First-principles data

Formula	Symmetry	Functional	Remark	E − E(Pnma) [meV per atom]
AgTlTe	P4/nmm	M06-SX	doubtful: it includes the strain energy of another functional's geometry	9.09